| Formula | Theory | Remark | Result |
|---|---|---|---|
| non-crystalline B0.53Si0.47O1.017N0.479 | r2SCAN+rVV10 | a learned potential made the glass; the cells have voids | mean Born charge (B) 2.11 e; mean Born charge (N) -1.95 e; mean Born charge (O) -1.67 e; mean Born charge (Si) 3.21 e |
| amorphous Si87Zr13 oxide | r2SCAN+rVV10 | a learned potential made the glass; the cells have voids | mean Born charge (O) -1.71 e; mean Born charge (Si) 3.32 e; mean Born charge (Zr) 4.19 e |
| non-crystalline (Al2O3)0.19(GeO2)0.083(TeO2)0.726 | r2SCAN+rVV10 | a learned potential made the glass | mean Born charge (Al) 3.03 e; mean Born charge (Ge) 3.64 e; mean Born charge (O) -1.97 e; mean Born charge (Te) 3.95 e |
| non-crystalline (Ta2O5)0.887(HfO2)0.113 | r2SCAN+rVV10 | a learned potential made the glass | mean Born charge (Hf) 5.22 e; mean Born charge (O) -2.49 e; mean Born charge (Ta) 6.20 e |
| amorphous Si60P30Al10 oxide | r2SCAN+rVV10 | a learned potential made the glass | mean Born charge (Al) 2.77 e; mean Born charge (O) -1.56 e; mean Born charge (P) 3.44 e; mean Born charge (Si) 3.31 e |
| non-crystalline 80TeO2·20Li2O | r2SCAN+rVV10 | a learned potential made the glass | mean Born charge (Li) 1.15 e; mean Born charge (O) -2.01 e; mean Born charge (Te) 3.96 e |
| non-crystalline Ga14Ge29Te17Se40 (at.%) | r2SCAN+rVV10 | a learned potential made the glass | mean Born charge (Ga) 2.49 e; mean Born charge (Ge) 2.23 e; mean Born charge (Se) -1.92 e; mean Born charge (Te) -1.35 e |
| non-crystalline Sn12Ge21Se67 (at.%) | r2SCAN+rVV10 | a learned potential made the glass | mean Born charge (Ge) 2.44 e; mean Born charge (Se) -1.28 e; mean Born charge (Sn) 2.77 e |